{"compound": "Ga4Ir2Sr3", "space_group": "No. 12", "method": "vdW-DF", "average DOS within approximately ±0.2 eV of the Fermi level [states/eV per atom]": 0.594}
{"compound": "MnTi2Zr", "space_group": "No. 123", "system": "(110) facet, film thickness 4.2 Å", "method": "HSEsol", "average DOS within approximately ±0.2 eV of the Fermi level [states/eV per atom]": 0.764}
{"compound": "AlCa2F8", "space_group": "No. 12", "system": "(100) facet, film thickness 13.1 Å", "method": "WC", "average DOS within approximately ±0.2 eV of the Fermi level [states/eV per atom]": 1.019}
{"compound": "CuCoPtTi", "space_group": "No. 47", "method": "mBEEF", "average DOS within approximately ±0.2 eV of the Fermi level [states/eV per atom]": 0.264, "mean carrier speed at the Fermi energy [10⁵ m/s]": 3.545}
{"compound": "Sn2Cd3SeTe4", "space_group": "No. 107", "system": "in the Pb3Sn2SeTe4 lattice", "method": "r²SCAN+SOC", "remark": "doubtful: a control may not isolate what it is meant to, or may not be quite as described", "average DOS within approximately ±0.2 eV of the Fermi level [states/eV per atom]": 0.170}
{"compound": "SnTa3", "space_group": "No. 223", "method": "DFT-LDA", "average DOS within approximately ±0.2 eV of the Fermi level [states/eV per atom]": 1.080}
{"compound": "Pt2HfSi2", "space_group": "No. 139", "system": "(100) facet, film thickness 5.9 Å", "method": "TASK", "average DOS within approximately ±0.2 eV of the Fermi level [states/eV per atom]": 0.536}
{"compound": "InTi2N", "space_group": "No. 160", "system": "in the Hf2InN lattice", "method": "MS-B86bl", "average DOS within approximately ±0.2 eV of the Fermi level [states/eV per atom]": 0.640, "mean carrier speed at the Fermi energy [10⁵ m/s]": 2.633}